[r²SCAN] Ni2Be4Si (space group P63mc): ⟨q_Bader⟩(Ni) = -1.71 e, ⟨q_Bader⟩(Be) = 1.52 e, ⟨q_Bader⟩(Si) = -0.52 e
[r²SCAN] monoclinic Ba2CrUS6 (space group C2/m, #12): ⟨q_Bader⟩(Ba) = 1.54 e, ⟨q_Bader⟩(Cr) = 1.45 e, ⟨q_Bader⟩(U) = 2.12 e, ⟨q_Bader⟩(S) = -1.11 e